DFT results

crystal; symmetry; method; result
Rh2ZnAl; Fm-3m; SOGGA11; V/N 14 A^3/atom
SnSe2 on HfS2; -; HSE06 with r2SCAN's spin-orbit shift; "theoretical E_g(bottom layer) 2.01 eV; theoretical E_g(top layer) 1.45 eV"